Calculated properties

BiCa2O6V (space group Cmc21) was studied in GW (G0W0@r2SCAN), where its calculated bandgap equals 5.2 eV.

CaAlTiN3 (space group Cc) was studied in DFT-PBEsol, where its calculated bandgap equals 2.7 eV.